alpha-quartz SiO₂ (P3₁21), biaxially strained by -0.5% in the (0001) plane; PBE; strain energy per atom: 0.217 meV per atom; average in-plane stress (tensile positive): -0.397 GPa
K₂ScH₄ (I4/mmm); r2SCAN; magnetic moment: 0.00 μB/atom
TiNbN2 (R-3m); r2SCAN; E_form: -1.54 eV atom⁻¹
LiAlSn₂As₄ (I4̄); r2SCAN+rVV10; E_form: -0.35 eV atom⁻¹
Fe₂VF₆ (P4₂/mnm); a study of an altermagnet's splitting in HSE06 (with r2SCAN+U's k-mesh correction); average altermagnetic splitting ⟨ΔE⟩ from HSE06: 0.012 eV
Pd3Tl3S2 (P-3m1); r2SCAN; D_calc: 7.40 g/cc; formation energy ΔE_cp relative to the most competing phases: 76 meV per atom; E_coh: 3.38 eV atom⁻¹; density of states at the Fermi level: 0.60 per eV per atom
MgSc₂S₄ (C2/m); r2SCAN+rVV10; D_calc: 2.86 g/cc; E_coh: 5.27 eV atom⁻¹
C54 TiGe2 (Fddd), (001) surface, 8.7 Å film; PET-OMat-S (machine-learned potential); γ_surf: 1.32 J m-2
TiWRuAl (F4̄3m); PBEsol (remark: without LO-TO splitting); top zone-centre optical mode: 328 1/cm
GaF3 (R-3c); PBEsol; wavenumber of the lowest-lying optical phonon at the Brillouin zone centre (negative if imaginary): 132.4 1/cm
HfTiB4 (Pmmm); MS2 (remark: doubtful: it includes the strain energy of another functional's geometry); alloy formation enthalpy from the P6/mmm parent compounds TiB₂ and HfB₂: 20.44 meV per atom
CsBa₂InPa₂O₉ (P3m1); r2SCAN; D_calc: 7.52 g/cc; formation energy ΔE_cp relative to the most competing phases: 19 meV per atom; E_coh: 6.21 eV atom⁻¹